Sc₂GaC MAX phase; DFT-r2SCAN; cell volume V (Z = 2): 137.9 Å³
zinc blende scandium nitride; AM05; unit cell volume (Z = 4): 114.1 Å³; volume per atom: 14.27 Å³
CdZnCl4 (I-4); DFT-PBE; unit cell volume: 369.7 Å³; number of atoms in the cell: 12
Rb₄Ho₄TcGe (#11); DFT-r2SCAN; conventional cell volume: 3911 Å³; number of atoms in the cell: 80
Nb₄Mn₄Ni₄GaSi₃ (#215); DFT-HSE06 (remark: doubtful); volume of the conventional unit cell (Z = 1): 221.4 Å³
ZrNb₂N₃ (#38); PET-MAD-S 1.6 (machine-learned potential); volume of the unit cell (Z = 2): 137.2 Å³; volume per atom: 11.43 Å³
KHBr₂ (#194); PET-OMat-S+D3(BJ) (machine-learned potential); unit cell volume: 287.4 Å³; number of formula units Z: 2
Cs₂RbIrCl₆ (#225); r²SCAN+rVV10; volume of the unit cell (Z = 4): 1233 Å³; volume per atom: 30.83 Å³
In₄AlAs₂Sb₃ (#160); DFT-PBEsol; unit-cell volume (hexagonal axes, 30 atoms): 927.2 Å³
ZrTiGe₂Si₂ (#22); PET-OMat-S (machine-learned potential); cell volume (24 atoms): 395.2 Å³
Si₃Ge (#42); DFT-r2SCAN; conventional cell volume: 349.6 Å³; number of formula units Z: 4
In(SeO₃)Br (#62); DFT-r2SCAN; unit-cell volume: 431.3 Å³; number of atoms in the cell: 24; volume per atom: 17.97 Å³
Mg3NiCl8 (R-3m); r²SCAN+U+rVV10; unit cell volume (hexagonal axes, 36 atoms): 776.5 Å³
Li3PTe2Se2 (Pc); BLYP; volume of the unit cell: 462.3 Å³; number of atoms in the cell: 16
Rb2PdI5 (P4/mmm); DFT-r2SCAN; conventional cell volume (16 atoms): 699.2 Å³; volume per atom: 43.70 Å³
SiGe3 (R3m); DFT-HSE06; unit cell volume (hexagonal axes): 531.7 Å³; number of atoms in the cell: 24
KScTeS (#12); WC; unit cell volume (Z = 4): 436.8 Å³
Na₃AgF₃Br (#221); r²SCAN0; volume of the conventional unit cell (8 atoms): 134.8 Å³
BaMgAg₂Nb₂O₈ (#147); DFT-r2SCAN; unit-cell volume (Z = 1): 204.4 Å³; volume per atom: 14.60 Å³
Cs₂CuSbSe₄ (#70); DFT-HSE06; unit cell volume (Z = 8): 2372 Å³; volume per atom: 37.06 Å³
SrFe2OS2 (Pmmn); DFT-r2SCAN; cell volume: 224.5 Å³; number of atoms in the cell: 12
YAg₂Ga₂ (#69); HSEsol; cell volume: 383.2 Å³; number of atoms in the cell: 20
Rb₃Au₃Cl₈ (#15); r²SCAN+rVV10; unit cell volume (Z = 4): 1541 Å³
PrMgRh (#62); DFT-r2SCAN; conventional cell volume (Z = 4): 265.8 Å³